Simulation summary

According to r²SCAN, monoclinic TaSeBr (C2/m) has a density of 7.40 g/cm³, an energy above competing phases of 26 meV/atom and a cohesive energy of 4.89 eV/atom. According to r²SCAN+U, orthorhombic yttrium niobate (Cmcm) has a density of 4.19 g/cm³ and an energy above competing phases of 183 meV/atom. As measured, YNbO4 (β-fergusonite, C2/c) has a density of 5.57 g/cm³ (calculated from cell). According to r²SCAN, tetragonal UCuAsN (P4/nmm) has a density of 10.55 g/cm³, an energy above competing phases of -91 meV/atom, a cohesive energy of 5.33 eV/atom and a states at Fermi level of 0.39 per eV per atom. At the r²SCAN level, rhombohedral Tl6PoO12 (R-3) shows a density of 10.16 g/cm³ and a cohesive energy of 3.34 eV/atom. According to r²SCAN, Pt2CuZn (R-3m) (no spin) has a density of 15.74 g/cm³, a cohesive energy of 4.59 eV/atom and a states at Fermi level of 0.17 per eV per atom. At the GGA-PBEsol level, low quartz (silica) shows a density of 2.578 g/cm³, a mean distance to the nearest neighbour of 1.621 Å, a lattice constant a of 4.958 Å, a lattice constant c of 5.452 Å and a mean distance from the Si site to its 4 nearest neighbours of 1.623 Å. When SiO2 (P3121) is measured, the density is 2.65 g/cm³ (β-quartz (low-temperature form, trigonal), 293 K) and a = 4.91, c = 5.371 Å (α-quartz, natural mineral, XRD Rietveld). According to r²SCAN+rVV10, monoclinic Mg3SbAs (C2/m) has a density of 3.35 g/cm³, an energy above competing phases of 60 meV/atom and a cohesive energy of 2.84 eV/atom. According to r²SCAN, MoPt2-type VPt2 has a density of 16.79 g/cm³, an energy above competing phases of -40 meV/atom, a cohesive energy of 5.96 eV/atom and a states at Fermi level of 0.55 per eV per atom. According to r²SCAN, YMgNi (Cmcm) has a density of 4.48 g/cm³, an energy above competing phases of -12 meV/atom, a cohesive energy of 3.78 eV/atom and a states at Fermi level of 0.63 per eV per atom. According to r²SCAN, tetragonal RbK2FeO5 (I4/mcm) has a density of 3.17 g/cm³ and a cohesive energy of 3.78 eV/atom. At the r²SCAN level, trigonal KLiMgTe2 (P3m1) shows a density of 3.42 g/cm³, an energy above competing phases of -17 meV/atom and a cohesive energy of 2.95 eV/atom. According to r²SCAN, YbCoIn5 (P4/mmm) has a density of 8.73 g/cm³, an energy above competing phases of 2 meV/atom, a cohesive energy of 2.96 eV/atom and a states at Fermi level of 0.43 per eV per atom. At the r²SCAN level, perovskite lanthanum scandate shows a density of 5.78 g/cm³, an energy above competing phases of -63 meV/atom and a cohesive energy of 7.13 eV/atom. In experiments on LaScO3 (Pnma), the density is 5.786 g/cm³ (perovskite, from unit-cell volume). According to r²SCAN, tetragonal EuHfIr2Pt4 (I4/mmm) has a density of 18.84 g/cm³, an energy above competing phases of 230 meV/atom, a cohesive energy of 6.38 eV/atom and a states at Fermi level of 0.95 per eV per atom. According to r²SCAN, orthorhombic Ca3AsN has a density of 3.26 g/cm³, an energy above competing phases of -145 meV/atom and a cohesive energy of 4.08 eV/atom. According to r²SCAN, NaRaI3 (Pnma) has a density of 4.96 g/cm³, an energy above competing phases of 8 meV/atom and a cohesive energy of 3.08 eV/atom. At the r²SCAN level, orthorhombic silver copper sulfide (Pnma) shows a density of 6.33 g/cm³, an energy above competing phases of 12 meV/atom and a cohesive energy of 3.42 eV/atom. Experimentally, AgCuS (stromeyerite, Cmcm) has a density of 6.194 g/cm³ (X-ray density). At the r²SCAN level, LaNd2Ta3O12 (Cmc21) shows a density of 7.95 g/cm³ and an energy above competing phases of 31 meV/atom. According to GGA-PBE, Ba2PdPt (Fm-3m) has a density of 8.26 g/cm³, an energy above competing phases of 84 meV/atom, a cohesive energy of 3.85 eV/atom and a states at Fermi level of 0.11 per eV per atom. At the r²SCAN+rVV10 level, tetragonal Sr2AgO2I2 (I4/mmm) shows a density of 5.53 g/cm³, an energy above competing phases of 61 meV/atom, a cohesive energy of 4.09 eV/atom and a states at Fermi level of 0.11 per eV per atom. According to r²SCAN, tetragonal CsSrSb (P4/nmm) has a density of 3.91 g/cm³, an energy above competing phases of -82 meV/atom and a cohesive energy of 2.68 eV/atom. At the r²SCAN level, tetragonal Rb4Pb9 (I4mm) shows a density of 6.47 g/cm³, an energy above competing phases of 6 meV/atom and a cohesive energy of 2.46 eV/atom. At the r²SCAN level, hexagonal Ba4Al2Hf2O11 (P63/mmc) shows a density of 6.90 g/cm³, an energy above competing phases of 46 meV/atom and a cohesive energy of 6.53 eV/atom. According to r²SCAN, cubic ZrRhZn2 (Fm-3m) has a density of 8.81 g/cm³, a cohesive energy of 3.99 eV/atom and a states at Fermi level of 0.376 per eV per atom. At the r²SCAN level, trigonal NiZr4S8 (P3m1) shows a density of 4.18 g/cm³, an energy above competing phases of 34 meV/atom, a cohesive energy of 5.57 eV/atom and a states at Fermi level of 0.26 per eV per atom. According to r²SCAN+U, monoclinic LuFe4Hf3O12 (P21/m) has a density of 8.92 g/cm³ and an energy above competing phases of 70 meV/atom. According to r²SCAN+rVV10, hexagonal NaCu5S3 (P6322) has a density of 5.13 g/cm³, an energy above competing phases of -7 meV/atom, a cohesive energy of 3.88 eV/atom and a states at Fermi level of 0.06 per eV per atom. According to r²SCAN+rVV10, EuCN2 (Pnnm) has a density of 5.16 g/cm³, an energy above competing phases of 16 meV/atom and a cohesive energy of 5.89 eV/atom. At the r²SCAN level, orthorhombic CsTl3F4 (Pmc21) shows a density of 7.16 g/cm³, an energy above competing phases of 16 meV/atom and a cohesive energy of 3.42 eV/atom. At the r²SCAN level, monoclinic La2Al3I12Cl3 (P21) shows a density of 2.47 g/cm³, an energy above competing phases of 25 meV/atom and a cohesive energy of 3.24 eV/atom. According to r²SCAN, hexagonal LaHg2 (P6/mmm) has a density of 11.26 g/cm³, a cohesive energy of 2.20 eV/atom and a states at Fermi level of 0.73 per eV per atom. At the GGA-PBE level, behoite (beryllium hydroxide) shows a density of 1.91 g/cm³, an energy above competing phases of 8 meV/atom and a cohesive energy of 4.62 eV/atom. Experiment gives it a density of 1.92 g/cm³ (behoite (β), natural mineral) and a cohesive energy of 517.98 kcal/mol, or 4.4924 eV per atom (single crystal, atomization enthalpy at 298.15 K).